First-principles data

| Crystal | Space group | Theory | Result |
|---|---|---|---|
| F1 Mg4 Mn1 N4 | #82 | r2SCAN+rVV10 | cell volume V 243.2 Å³; number of atoms in the cell 20 |
| olivine-type Fe$_{2}$SiSe$_{4}$ | - | r²SCAN | cell volume V 596.1 Å³; number of formula units Z 4 |
| ZnIn2Te4 | I-4 | GGA-PBE | volume of the unit cell 492.8 Å³; number of formula units Z 2 |
| Zr9O2N4 | C2/m | GGA-PBEsol | unit-cell volume 425.1 Å³; number of formula units Z 2 |
| CuMn2BiTe4 | Cm | GGA-PBE | unit cell volume (16 atoms) 526.9 Å³ |
| Fe-Ni-Sn compound FeNiSn$_{2}$ | #191 | PET-OMat-S (machine-learned potential) | unit cell volume (12 atoms) 213.7 Å³; volume per atom 17.81 Å³ |
| Cu1 Li2 P1 S4 | #7 | GGA-PBEsol | unit cell volume (Z = 2) 297.1 Å³; volume per atom 18.57 Å³ |
| lithium vanadium bismuth oxide (Li$_{2}$VBiO$_{6}$) | #146 | AM05 | cell volume V (hexagonal axes, 30 atoms) 339.1 Å³; volume per atom 11.30 Å³ |
| Ni-In-Bi compound Ni$_{2}$InBi | #99 | GGA-PBE | cell volume V 74.73 Å³; number of atoms in the cell 4 |
| matlockite-type BaClF | P4/nmm | vdW-DF3-opt2 | unit cell volume 137.2 Å³; number of atoms in the cell 6; volume per atom 22.87 Å³ |
| Y2Ni2Al | Immm | PET-OMat-S (machine-learned potential) | unit cell volume (Z = 2) 188.4 Å³; volume per atom 18.84 Å³ |
| Cr1 S4 Se2 V2 | #7 | r2SCAN+rVV10 | volume of the conventional unit cell (Z = 2) 329.2 Å³ |
| Heusler Pd$_{2}$HfAl | #225 | PBE0 | unit-cell volume (Z = 4) 261.4 Å³ |
| antiperovskite Ca$_{3}$SnO | - | HSE | unit cell volume 112.5 Å³; number of atoms in the cell 5; volume per atom 22.50 Å³ |
| Co2Ge3Se4S4 | I-4 | r²SCAN | conventional cell volume (26 atoms) 606.1 Å³; volume per atom 23.31 Å³ |
| H1 N2 Ti3 | #164 | r²SCAN | volume of the unit cell (Z = 1) 56.22 Å³; volume per atom 9.370 Å³ |
| O2 Sc2 Se1 | #139 | GGA-PBEsol | unit cell volume 144.0 Å³; number of formula units Z 2; volume per atom 14.40 Å³ |
| Ga3AlN4 | Pmn21 | r²SCAN | unit cell volume 178.6 Å³; number of atoms in the cell 16; volume per atom 11.16 Å³ |
| LiMgAs | F-43m | LDA+SOC | volume of the conventional unit cell 225.9 Å³; number of formula units Z 4 |
| magnesium lead mercury sulfide (Mg$_{3}$Pb$_{2}$HgS$_{6}$) | #156 | r2SCAN+rVV10 | unit cell volume 319.0 Å³; number of formula units Z 1; volume per atom 26.58 Å³ |
| Al1 As1 Pb1 Se1 | #123 | GGA-PBE | conventional cell volume 97.87 Å³; number of formula units Z 1 |
| YScTiO5 | Pbam | r²SCAN | unit cell volume 380.8 Å³; number of atoms in the cell 32; volume per atom 11.90 Å³ |
| silver tin antimonide (Ag$_{4}$SnSb) | #123 | r2SCAN+SOC | volume of the unit cell 122.1 Å³; number of formula units Z 1 |
| beryllium manganese oxide (BeMn$_{2}$O$_{4}$) | #14 | r2SCAN+U | cell volume V (Z = 4) 267.4 Å³ |
| rock-salt HgS | #225 | vdW-DF-cx | unit-cell volume (8 atoms) 165.4 Å³; volume per atom 20.67 Å³ |
| Fe-Mn-Co-Pt compound Fe$_{4}$Mn$_{2}$CoPt | #123 | PET-OMat-S (machine-learned potential) | unit cell volume 96.50 Å³; number of formula units Z 1 |
| SrZn2As2 | P-3m1 | r²SCAN | conventional cell volume 111.9 Å³; number of atoms in the cell 5 |
| YPt5 | P6/mmm | GGA-PBEsol | unit-cell volume 106.4 Å³; number of formula units Z 1 |
| Be1 H1 Mg1 P1 | #156 | r2SCAN+rVV10 | volume of the conventional unit cell 48.04 Å³; number of formula units Z 1 |
| Lu3O4 | P-1 | r2SCAN+rVV10 | unit cell volume (Z = 8) 821.5 Å³ |
| cesium copper iridium chloride (Cs$_{2}$CuIrCl$_{6}$) | #225 | MACE-MPA-0 (machine-learned potential) | conventional cell volume (40 atoms) 1032 Å³; volume per atom 25.80 Å³ |
| Br1 Mg1 O6 Tl1 | #149 | MACE-MPA-0 (machine-learned potential) | volume of the conventional unit cell (9 atoms) 109.6 Å³ |